Within DFT (r2SCAN), orthorhombic strontium zirconium oxide (Sr4Zr3O10) [Pbca] is found to have a free path beyond which half of the heat is carried at 300 K by the Boltzmann equation in r2SCAN of 23.7 nm, a mean lattice thermal conductivity with one isotope of each element at 300 K by the Boltzmann equation in r2SCAN of 2.21 W/(m K) and a share of the heat-carrying phonons' scattering that is by four-phonon collisions at 300 K by the Boltzmann equation in r2SCAN of 8.7 %.